Simulation summary

At the HSE06 level, CrAsSe4 (C2/m) shows a calculated bandgap of 0.00 eV.

According to HSE06, the (10-10) surface of KSrSb (P63/mmc) (5.0 Å film) has a calculated bandgap of 0.00 eV.

According to PBEsol, Pt2FeNi2Si2 (C2/m) (spins up-up-down) has a calculated bandgap of 0.00 eV.

According to HISS, CaYC4 (Cmmm, orthorhombic) (+3% [001] uniaxial strain) has a calculated bandgap of 0.00 eV.

According to HSE06, Cs2KCl3 (P-3m1, trigonal) has a calculated bandgap of 6.29 eV.

According to HSE06, Sr2AgAu3As4 (P-4m2, tetragonal) has a calculated bandgap of 0.00 eV.

According to r2SCAN, Mn2Ir5SiB2 (P4/mbm, tetragonal) has a calculated bandgap of 0.00 eV.

According to HSE12s, ordered YTe0.5Se0.5 (R3m, rhombohedral) (+1.5% [11-20] uniaxial strain) has a calculated bandgap of 0.00 eV.